Simulation summary

DFT-PBEsol predicts that cubic Sc3SnN (space group Pm-3m) has a conventional cell volume (Z = 1) of 85.45 Å³. DFT (LDA) predicts that rhombohedral CdAlBiS (space group R3m) has a conventional cell volume (hexagonal axes, 12 atoms) of 325.6 Å³. r2SCANh predicts that trigonal Li2Ni5O6 (space group P-3m1) has a conventional cell volume of 227.5 Å³ and a number of formula units Z of 2. DFT-r2SCAN gives orthorhombic SnSi3C (space group Imm2) a conventional cell volume (Z = 4) of 367.2 Å³. DFT-r2SCAN gives hexagonal CrIr3 (space group P63/mmc) (remark: doubtful) a conventional cell volume of 109.4 Å³ and a number of formula units Z of 2. HSEsol predicts that cubic Rb (space group Im-3m) has a conventional cell volume of 180.5 Å³, a number of atoms in the cell of 2 and a volume per atom of 90.25 Å³. PET-OMat-S (machine-learned potential) predicts that Na3In (space group Fm-3m) has a conventional cell volume of 483.1 Å³, a number of formula units Z of 4 and a volume per atom of 30.19 Å³. DFT-r2SCAN predicts that orthorhombic Ca2LaGaS5 (space group Pnma) has a conventional cell volume of 832.3 Å³ and a number of formula units Z of 4. PET-MAD-S 1.6 (machine-learned potential) predicts that AlN (space group P42/mnm) has a conventional cell volume of 86.57 Å³ and a number of formula units Z of 4. DFT-r2SCAN gives cubic MgPd2Pb (space group Fm-3m) a conventional cell volume (Z = 4) of 284.0 Å³. DFT-r2SCAN predicts that monoclinic Zr6Sb2N (space group C2/m) has a conventional cell volume of 366.8 Å³, a number of atoms in the cell of 18 and a volume per atom of 20.38 Å³. DFT-PBEsol predicts that Sn4SSe2Te (space group P4/mmm) has a conventional cell volume of 215.9 Å³ and a number of formula units Z of 1. LAK gives cubic Ru3Pt (space group Pm-3m) a conventional cell volume (4 atoms) of 57.98 Å³ and a volume per atom of 14.50 Å³. DFT-r2SCAN predicts that Nb3Cu (space group Pm-3n) has a conventional cell volume of 132.9 Å³ and a number of atoms in the cell of 8. DFT-r2SCAN gives trigonal CrWMo2C2N2 (space group P-3m1) a conventional cell volume (16 atoms) of 156.1 Å³ and a volume per atom of 9.755 Å³. DFT-r2SCAN gives tetragonal Hf3Os4Ga2 (space group I4/mmm) a conventional cell volume of 289.6 Å³ and a number of formula units Z of 2.